DFT results

With r²SCAN+SOC, we obtain for CsRbPdSe₂ (space group #12) (C2/m-ordered, unlike-pair fraction 43%) (remark: doubtful: it includes the strain energy of another functional's geometry) an energy measured from that of the C2/m ordering with an unlike-pair fraction of 71% of -3.305 meV per atom.